DFT results

compound, symmetry, case, functional, remark, result
Heusler MnCo2Si, Fm-3m, "Au substituting for Mn, 1 in 8", r²SCAN, -, lattice constant a 5.633 Å; mean distance from the doped site to its 8 nearest neighbours 2.463 Å; change in volume per atom 2.672 %
C9H9NO4, P-1, -, HSE, -, calculated least direct gap 3.57 eV; calculated band gap with spin-orbit coupling 3.55 eV
Cu2Mo2O5, No. 51, -, r²SCAN+rVV10, -, largest atomic moment 0.20 μB; magnetisation 0.00 T; size of the spin polarisation at Fermi level 0.00 %; lead of parallel spins over the best other order -13 meV per magnetic atom
Au2Br3IRb6, No. 5, -, PET-MAD-S 1.6+D3(BJ) (machine-learned potential), without LO-TO splitting, top optical phonon 107 cm⁻¹
Bi2K3S6Sc, No. 12, -, r²SCAN shifted to the HSE06 gap + spin-orbit coupling, -, calculated onset above band gap 0.28 eV; onset of direct absorption at 10 per μm 2.46 eV; direct absorption at 589 nm 0.055 per μm; efficiency of an ideal solar cell 0.5 μm thick by direct absorption 14.7 %
CsF6Rb2Tl3, No. 12, -, r²SCAN, -, mean Bader charge (Cs) 0.89 e; mean Bader charge (Rb) 0.88 e; mean Bader charge (Tl) 0.82 e; mean Bader charge (F) -0.85 e
NiV2(NH3)2O6, Pnma, -, r²SCAN+U, -, electron mass (along a) 0.98 m_e; electron mass (along c) 9.1 m_e; electron mass (along b) 12 m_e
Ni6SrY12, No. 204, -, r²SCAN, -, highest NQR line (Ni) 14.9 MHz
Cl5H2In, No. 1, -, r²SCAN+D3(BJ), -, mean electron mass 0.80 electron masses
Ga3NiSr2Zn4, No. 115, -, r²SCAN, -, mean Bader charge (Sr) 1.37 e; mean Bader charge (Ni) -0.42 e; mean Bader charge (Zn) -0.24 e; mean Bader charge (Ga) -0.45 e
IrMoRhV, No. 47, -, r²SCAN, "metallic, and in good metals electrons carry most of the heat", electronic thermal conductivity by Wiedemann Franz at 300 K 51 W/(m K); bulk over shear modulus 2.08; longitudinal sound speed 6.07 km/s; transverse sound speed 3.29 km/s; mean sound speed 3.67 km/s; Debye temperature 452 K; minimum lattice thermal conductivity 1.2 W/(m K)
H2Mn, No. 139, under 15 GPa, GGA-PBEsol, not the ground state, calculated band gap 0.0 eV
MoTe6Ti2, No. 187, -, rev-vdW-DF2, -, energy of formation -0.5 eV per atom
IrNV3, No. 63, Mössbauer hyperfine parameters of 193Ir, r²SCAN, -, isomer shift against Ir metal (Ir) 1.72 mm/s
As4Si2Sr3, No. 15, interstitial H atom (H_i), r²SCAN+rVV10 with HSE06 band edges, -, transition level above valence band (+1/-1) 0.96 eV; transition level below conduction band (+1/-1) 0.53 eV
Sr3Y(BO3)3, R-3, -, r²SCAN, -, calculated band gap 5.3 eV
AlAuTa2, No. 139, -, PET-MAD-S 1.6 (machine-learned potential), -, bulk modulus 185 GPa
GeH3BCl5NSi, P21/m, at 2 GPa, HSE06+D3, -, longest distance from Si to its first shell of neighbours 1.703 Å; change in volume -16.30 %
FLa3Mo4O16, No. 2, -, r²SCAN, -, mean electron mass 9.20 electron masses
CoZnZr, No. 63, "[001] axis strained by +1.6%, remaining dimensions unchanged", GGA-PBEsol, -, lowest optical phonon at the zone centre (negative if imaginary) 130.3 cm⁻¹
Ge21As28Sb21Se30 glass, -, -, r²SCAN with HSE06's shift, a learned potential made the glass, refractive index at 1550 nm 4.189
AlBGaP3, No. 44, -, GGA-PBEsol, doubtful, mean electronic relative permittivity 10.33; mean lattice thermal conductivity at 300 K 36.70 W/(m K); mean lattice thermal conductivity at 300 K with a single isotope of each element 37.91 W/(m K); long-wavelength refractive index (mean over directions) 3.214
Cu4Ge2La3, No. 12, -, r²SCAN, -, elastic constant (C46) -5.2 GPa
Au2Pd2Sn4Sr3, No. 71, -, r²SCAN, -, interband ε2 (0.5 eV) 31; interband ε2 (0.75 eV) 27; interband ε2 (1 eV) 27; interband ε2 (1.25 eV) 32; interband ε2 (1.5 eV) 18; interband ε2 (2 eV) 8.3